With r2SCAN+rVV10, we obtain for RbAuGa<sub>2</sub>Br<sub>8</sub> (space group P-3) a nearest neighbours (Ga–Br) of 2.34 Å, a nearest neighbours (Au–Br) of 2.83 Å and a nearest neighbours (Rb–Br) of 3.83 Å.
With r²SCAN, we obtain for Ti4Rh3Ir (space group P4/mmm) a nearest neighbours (Ti–Rh) of 2.68 Å and a nearest neighbours (Ti–Ir) of 2.70 Å.